DFT results

Within r²SCAN, Sr2AgIn2 (space group No. 12) is found to have an energy above hull (E_hull) of 36 meV/atom, a cohesive energy (E_coh) of 2.72 eV/atom, a density of states at the Fermi level of 0.55 per eV per atom, a Sommerfeld parameter γ from the bare DOS at EF of 6.50 mJ/(mol K²) and a ρ of 5.50 g/cc.
Na3Tc2O6 (space group C2/m) was studied in r²SCAN, where its energy above hull (E_hull) equals 42 meV/atom, its cohesive energy (E_coh) equals 4.74 eV/atom, its density of states at the Fermi level equals 0.16 per eV per atom, its Sommerfeld parameter γ from the bare DOS at EF equals 4.1 mJ/(mol K²) and its ρ equals 4.43 g/cc.
YNi2Zn3 (space group No. 191) was studied in r²SCAN, where its energy above hull (E_hull) equals 0.0 meV/atom, its cohesive energy (E_coh) equals 3.38 eV/atom, its density of states at the Fermi level equals 0.56 per eV per atom, its Sommerfeld parameter γ from the bare DOS at EF equals 7.92 mJ/(mol K²) and its ρ equals 7.41 g/cc.
Within r²SCAN, NaPuAsO (space group No. 129) is found to have an energy above hull (E_hull) of 102 meV/atom, a cohesive energy (E_coh) of 4.31 eV/atom, a density of states at the Fermi level of 0.43 per eV per atom, a Sommerfeld parameter γ from the bare DOS at EF of 4.08 mJ/(mol K²), a ρ of 7.85 g/cc and a ΔEf with SOC of -1.817 eV/atom.
Fe4ZnAl5 (space group No. 47) was studied in r²SCAN, where its energy above hull (E_hull) equals 68 meV/atom, its cohesive energy (E_coh) equals 3.97 eV/atom, its density of states at the Fermi level equals 0.33 per eV per atom, its Sommerfeld parameter γ from the bare DOS at EF equals 7.7 mJ/(mol K²) and its ρ equals 5.44 g/cc.
Within r²SCAN, Ca2Au6In3 (space group No. 65) is found to have an energy above hull (E_hull) of 109 meV/atom, a cohesive energy (E_coh) of 3.38 eV/atom, a density of states at the Fermi level of 0.37 per eV per atom, a Sommerfeld parameter γ from the bare DOS at EF of 9.6 mJ/(mol K²), a ρ of 10.72 g/cc and a ΔEf with SOC of -0.472 eV/atom.
Within r²SCAN, ZrTi5Pd6 (space group No. 65) is found to have an energy above hull (E_hull) of 57 meV/atom, a cohesive energy (E_coh) of 5.02 eV/atom, a density of states at the Fermi level of 0.86 per eV per atom, a Sommerfeld parameter γ from the bare DOS at EF of 24.5 mJ/(mol K²) and a ρ of 8.42 g/cc.
Within r²SCAN, Cr2Rh5Ge (space group No. 55) is found to have an energy above hull (E_hull) of 7 meV/atom, a cohesive energy (E_coh) of 5.05 eV/atom, a density of states at the Fermi level of 0.81 per eV per atom, a Sommerfeld parameter γ from the bare DOS at EF of 15.36 mJ/(mol K²) and a ρ of 10.52 g/cc.
Within r²SCAN, Ca5CuGa4 (space group No. 123) is found to have an energy above hull (E_hull) of 86 meV/atom, a cohesive energy (E_coh) of 2.94 eV/atom, a density of states at the Fermi level of 0.47 per eV per atom, a Sommerfeld parameter γ from the bare DOS at EF of 11.1 mJ/(mol K²) and a ρ of 3.78 g/cc.
Within r²SCAN, Mn2AsTe (space group No. 187) is found to have an energy above hull (E_hull) of 124 meV/atom, a cohesive energy (E_coh) of 3.30 eV/atom, a density of states at the Fermi level of 0.41 per eV per atom, a Sommerfeld parameter γ from the bare DOS at EF of 3.84 mJ/(mol K²), a ρ of 6.22 g/cc and a ΔEf with SOC of -0.400 eV/atom.
Within r²SCAN, ZrPdPtZn (space group I-4m2) is found to have an energy above hull (E_hull) of 68 meV/atom, a cohesive energy (E_coh) of 5.07 eV/atom, a density of states at the Fermi level of 0.28 per eV per atom, a Sommerfeld parameter γ from the bare DOS at EF of 2.64 mJ/(mol K²), a ρ of 11.8 g/cc and a ΔEf with SOC of -0.824 eV/atom.
NpIr2P2 (space group No. 129) was studied in r²SCAN, where its energy above hull (E_hull) equals 0.0 meV/atom, its cohesive energy (E_coh) equals 6.07 eV/atom, its density of states at the Fermi level equals 0.32 per eV per atom, its Sommerfeld parameter γ from the bare DOS at EF equals 3.75 mJ/(mol K²), its ρ equals 13.9 g/cc and its ΔEf with SOC equals -0.960 eV/atom.
Within r²SCAN, Rh2Pt4Sb (space group C2/m) is found to have an energy above hull (E_hull) of 45 meV/atom, a cohesive energy (E_coh) of 5.29 eV/atom, a density of states at the Fermi level of 1.03 per eV per atom, a Sommerfeld parameter γ from the bare DOS at EF of 17.01 mJ/(mol K²), a ρ of 16.99 g/cc and a ΔEf with SOC of -0.114 eV/atom.
Pu2Ir3Al (space group R-3m) was studied in r²SCAN, where its energy above hull (E_hull) equals 0.0 meV/atom, its cohesive energy (E_coh) equals 6.10 eV/atom, its density of states at the Fermi level equals 0.92 per eV per atom, its Sommerfeld parameter γ from the bare DOS at EF equals 13.08 mJ/(mol K²), its ρ equals 16.97 g/cc and its ΔEf with SOC equals -0.888 eV/atom.
Within r²SCAN+rVV10, Y5GaTe5 (space group No. 12) is found to have an energy above hull (E_hull) of 36 meV/atom, a cohesive energy (E_coh) of 4.89 eV/atom, a density of states at the Fermi level of 0.11 per eV per atom, a Sommerfeld parameter γ from the bare DOS at EF of 2.9 mJ/(mol K²), a ρ of 5.62 g/cc and a ΔEf with SOC of -1.497 eV/atom.
Y2PtCu3Ge4 (space group No. 115) was studied in r²SCAN, where its energy above hull (E_hull) equals 50 meV/atom, its cohesive energy (E_coh) equals 4.71 eV/atom, its density of states at the Fermi level equals 0.31 per eV per atom, its Sommerfeld parameter γ from the bare DOS at EF equals 7.3 mJ/(mol K²), its ρ equals 8.26 g/cc and its ΔEf with SOC equals -0.597 eV/atom.
When CaCu (α, Pnma) is measured, the density is 3.52 g/cm³ (X-ray diffraction). CaCu (space group No. 63) was studied in r²SCAN, where its energy above hull (E_hull) equals 0.0 meV/atom, its cohesive energy (E_coh) equals 3.10 eV/atom, its density of states at the Fermi level equals 0.53 per eV per atom, its Sommerfeld parameter γ from the bare DOS at EF equals 2.50 mJ/(mol K²) and its ρ equals 3.65 g/cc.
Within r²SCAN, La8C3N (space group No. 186) is found to have an energy above hull (E_hull) of 72 meV/atom, a cohesive energy (E_coh) of 5.28 eV/atom, a density of states at the Fermi level of 0.49 per eV per atom, a Sommerfeld parameter γ from the bare DOS at EF of 13.8 mJ/(mol K²) and a ρ of 6.11 g/cc.
SrZn3Ga2 (space group C2/m) was studied in r²SCAN, where its energy above hull (E_hull) equals 68 meV/atom, its cohesive energy (E_coh) equals 2.29 eV/atom, its density of states at the Fermi level equals 0.32 per eV per atom, its Sommerfeld parameter γ from the bare DOS at EF equals 4.50 mJ/(mol K²) and its ρ equals 6.00 g/cc.
AgV2(P2O7)2 (space group No. 2) was studied in r²SCAN, where its energy above hull (E_hull) equals 0.0 meV/atom, its cohesive energy (E_coh) equals 5.45 eV/atom, its density of states at the Fermi level equals 0.18 per eV per atom, its Sommerfeld parameter γ from the bare DOS at EF equals 8.8 mJ/(mol K²) and its ρ equals 3.62 g/cc.
Fe5Co3 (space group No. 166) was studied in r²SCAN, where its energy above hull (E_hull) equals 2 meV/atom, its cohesive energy (E_coh) equals 4.87 eV/atom, its density of states at the Fermi level equals 0.24 per eV per atom, its Sommerfeld parameter γ from the bare DOS at EF equals 4.56 mJ/(mol K²) and its ρ equals 8.31 g/cc.
Experiment gives AuSn (NiAs type, P63/mmc) a formation enthalpy of -30.1 kJ/mol, or -0.156 eV/atom (298 K). Experiment gives AuSn (δ, P63/mmc) a density of 11700 kg/m³. AuSn (space group Fddd) was studied in r²SCAN, where its energy above hull (E_hull) equals 41 meV/atom, its cohesive energy (E_coh) equals 3.43 eV/atom, its density of states at the Fermi level equals 0.46 per eV per atom, its Sommerfeld parameter γ from the bare DOS at EF equals 2.18 mJ/(mol K²), its ρ equals 11.69 g/cc and its ΔEf with SOC equals -0.088 eV/atom.
AuZnAl (space group No. 70) was studied in r²SCAN, where its energy above hull (E_hull) equals 33 meV/atom, its cohesive energy (E_coh) equals 3.14 eV/atom, its density of states at the Fermi level equals 0.31 per eV per atom, its Sommerfeld parameter γ from the bare DOS at EF equals 2.16 mJ/(mol K²), its ρ equals 8.83 g/cc and its ΔEf with SOC equals -0.345 eV/atom.
Zr3SnB (space group No. 63) was studied in r²SCAN, where its energy above hull (E_hull) equals 29 meV/atom, its cohesive energy (E_coh) equals 5.93 eV/atom, its density of states at the Fermi level equals 0.52 per eV per atom, its Sommerfeld parameter γ from the bare DOS at EF equals 6.15 mJ/(mol K²), its ρ equals 6.74 g/cc and its ΔEf with SOC equals -0.630 eV/atom.
Pd2NiAl (space group No. 139) was studied in r²SCAN, where its energy above hull (E_hull) equals 77 meV/atom, its cohesive energy (E_coh) equals 4.66 eV/atom, its density of states at the Fermi level equals 0.69 per eV per atom, its Sommerfeld parameter γ from the bare DOS at EF equals 6.52 mJ/(mol K²) and its ρ equals 9.26 g/cc.
Ca2AgAu4Ga3 (space group P-4m2) was studied in r²SCAN, where its energy above hull (E_hull) equals 39 meV/atom, its cohesive energy (E_coh) equals 3.46 eV/atom, its density of states at the Fermi level equals 0.39 per eV per atom, its Sommerfeld parameter γ from the bare DOS at EF equals 9.3 mJ/(mol K²), its ρ equals 9.52 g/cc and its ΔEf with SOC equals -0.551 eV/atom.
Y2AgIn3 (space group No. 25) was studied in r²SCAN, where its energy above hull (E_hull) equals 30 meV/atom, its cohesive energy (E_coh) equals 3.59 eV/atom, its density of states at the Fermi level equals 0.54 per eV per atom, its Sommerfeld parameter γ from the bare DOS at EF equals 7.68 mJ/(mol K²) and its ρ equals 7.15 g/cc.
K4TlPu3Se8 (space group R-3m) was studied in r²SCAN+rVV10, where its energy above hull (E_hull) equals 28 meV/atom, its cohesive energy (E_coh) equals 3.98 eV/atom, its density of states at the Fermi level equals 0.98 per eV per atom, its Sommerfeld parameter γ from the bare DOS at EF equals 37.0 mJ/(mol K²), its ρ equals 5.98 g/cc and its ΔEf with SOC equals -1.546 eV/atom.
Within r²SCAN, Li13Cd3 (space group No. 38) is found to have an energy above hull (E_hull) of 12 meV/atom, a cohesive energy (E_coh) of 1.60 eV/atom, a density of states at the Fermi level of 0.39 per eV per atom, a Sommerfeld parameter γ from the bare DOS at EF of 14.6 mJ/(mol K²) and a ρ of 2.34 g/cc.
SrMg2Au2Sn2 (space group No. 166) was studied in r²SCAN, where its energy above hull (E_hull) equals 46 meV/atom, its cohesive energy (E_coh) equals 3.22 eV/atom, its density of states at the Fermi level equals 0.23 per eV per atom, its Sommerfeld parameter γ from the bare DOS at EF equals 3.78 mJ/(mol K²), its ρ equals 7.62 g/cc and its ΔEf with SOC equals -0.572 eV/atom.
Within r²SCAN, ScMn2CP (space group No. 63) is found to have an energy above hull (E_hull) of 58 meV/atom, a cohesive energy (E_coh) of 4.96 eV/atom, a density of states at the Fermi level of 0.25 per eV per atom, a Sommerfeld parameter γ from the bare DOS at EF of 2.90 mJ/(mol K²) and a ρ of 5.20 g/cc.
Within r²SCAN+rVV10, PdPt2Se6 (space group No. 162) is found to have an energy above hull (E_hull) of 1 meV/atom, a cohesive energy (E_coh) of 4.06 eV/atom, a density of states at the Fermi level of 0.25 per eV per atom, a Sommerfeld parameter γ from the bare DOS at EF of 5.31 mJ/(mol K²), a ρ of 8.77 g/cc and a ΔEf with SOC of -0.396 eV/atom.